Hf₅Ru₄Ni [P4/mmm] | r2SCAN+rVV10 | density of states within about 0.2 eV of the Fermi energy: 0.566 states/eV per atom
Ta₃ZrW₂ [P4/mmm], +2% uniaxial strain along [001] | rev-vdW-DF2 | density of states within about 0.2 eV of the Fermi energy: 0.963 states/eV per atom
Cu₃AsSe₄ [I4̄2m], +5.4% shear strain between [100] and [001] | GGA-PBEsol | density of states within about 0.2 eV of the Fermi energy: 0.355 states/eV per atom | E(ε) − E(0): 6.342 meV/atom | shearing stress: 1.726 GPa
D019 Ni₃In, at 8 GPa | r2SCAN+rVV10 | density of states within about 0.2 eV of the Fermi energy: 0.823 states/eV per atom | spin polarization P close to the Fermi level: -62.60 % | largest single-site spin moment (m_max): 0.314 Bohr magnetons
HfPt₃Zn₂ [P4/mmm] | WC | density of states within about 0.2 eV of the Fermi energy: 0.458 states/eV per atom
Ru₂Co [P6̄m2] | HSE06 | density of states within about 0.2 eV of the Fermi energy: 0.535 states/eV per atom | spin polarization P close to the Fermi level: -20.28 % | largest single-site spin moment (m_max): 2.213 Bohr magnetons
Rh3Zn [P63/mmc] | r²SCAN | density of states within about 0.2 eV of the Fermi energy: 1.139 states/eV per atom
TcPt₃O₆ [Cmmm], +3% biaxial strain in the (010) plane, other dimensions held | GGA-PBEsol | density of states within about 0.2 eV of the Fermi energy: 0.483 states/eV per atom | E(ε) − E(0): 32.24 meV/atom | mean biaxial stress (tension positive): 14.41 GPa